Within DFT-PBEsol, CaRhSn$_{3}$ in I4mm, tetragonal is found to have a unit cell volume (Z = 2) of 245.1 Å³ and a volume per atom of 24.51 Å³. Ti$_{2}$Pd$_{7}$ in C2/m, monoclinic was studied in EAM (force field), where its unit cell volume equals 288.1 Å³ and its number of formula units Z equals 2. Ag$_{6}$TaNbS$_{8}$ in P$\bar{4}$m2, tetragonal was studied in PET-MAD-S 1.6 (machine-learned potential), where its cell volume (16 atoms) equals 452.3 Å³. HfRuCuSi2 in I-4m2 was studied in HISS, where its unit-cell volume equals 143.4 Å³ and its number of formula units Z equals 2. Within DFT-r2SCAN, BiTaBrF7 in P1 is found to have a unit cell volume (10 atoms) of 177.2 Å³. Within DFT-r2SCAN, Na$_{2}$Te$_{2}$O$_{7}$ in Imma, orthorhombic is found to have a unit cell volume (Z = 4) of 547.8 Å³. Be$_{18}$Zr$_{19}$Te$_{18}$ in Pmm2, orthorhombic was studied in r2SCAN+rVV10, where its conventional cell volume (Z = 1) equals 1168 Å³ and its volume per atom equals 21.23 Å³. Within PET-OMat-S (machine-learned potential), BaSrAu$_{2}$P$_{2}$ in Imm2, orthorhombic is found to have a volume of the conventional unit cell of 602.4 Å³ and a number of formula units Z of 4. bcc sodium was studied in PET-OMat-S (machine-learned potential), where its volume of the conventional unit cell (2 atoms) equals 73.87 Å³. Within DFT (LDA), ZnCd$_{3}$TeSe$_{3}$ in R3m, rhombohedral is found to have a cell volume V (hexagonal axes, 24 atoms) of 647.5 Å³ and a volume per atom of 26.98 Å³. NiC2N2SeS in Cm was studied in r2SCAN+rVV10, where its volume of the conventional unit cell (Z = 2) equals 230.5 Å³. Within DFT-HSE06, TaNbMo in I4/mmm is found to have a volume of the conventional unit cell (24 atoms) of 407.1 Å³ and a volume per atom of 16.96 Å³. strontium titanate in Amm2, orthorhombic was studied in DFT-PBEsol, where its volume of the unit cell (10 atoms) equals 118.4 Å³ and its volume per atom equals 11.84 Å³. Be$_{2}$Sn$_{2}$P$_{3}$Bi in P1, triclinic was studied in DFT-HSE06, where its volume of the conventional unit cell equals 175.7 Å³ and its number of formula units Z equals 1. Within rigid-ion Morse (force field), Mg2ZrTiO6 in R3 is found to have a cell volume V (hexagonal axes) of 330.0 Å³ and a number of atoms in the cell of 30. CuCoBr$_{4}$ in I$\bar{4}$, tetragonal was studied in r2SCAN+U+rVV10, where its unit cell volume equals 339.7 Å³, its number of atoms in the cell equals 12 and its volume per atom equals 28.31 Å³. Within DFT-r2SCAN, AlC6As in P63mc is found to have a cell volume (16 atoms) of 274.7 Å³ and a volume per atom of 17.17 Å³. Within DFT (LDA), SrCdZn2Sn in Imm2 is found to have a volume of the unit cell of 220.7 Å³ and a number of formula units Z of 2. Be5Zn in F-43m was studied in DFT-PBEsol, where its cell volume V equals 213.2 Å³ and its number of atoms in the cell equals 24. Within DFT (LDA), Li$_{2}$CdSnSe$_{2}$Te$_{2}$ in C2, monoclinic is found to have a unit cell volume of 441.6 Å³, a number of formula units Z of 2 and a volume per atom of 27.60 Å³. C$_{6}$H$_{7}$NO$_{3}$ in P2$_{1}$/m, monoclinic was studied in rVV10, where its conventional cell volume equals 307.7 Å³ and its number of formula units Z equals 2. rubidium telluride in P6$_{3}$/mmc, hexagonal was studied in r2SCAN+rVV10, where its volume of the unit cell equals 247.6 Å³ and its number of formula units Z equals 2. Zr$_{3}$Cu$_{3}$O in Fd$\bar{3}$m, cubic was studied in DFT-r2SCAN, where its cell volume V equals 1656 Å³, its number of atoms in the cell equals 112 and its volume per atom equals 14.79 Å³. aluminum thiophosphate in P$\bar{4}$2c, tetragonal was studied in PBE+D3(BJ), where its unit cell volume (12 atoms) equals 280.8 Å³ and its volume per atom equals 23.40 Å³.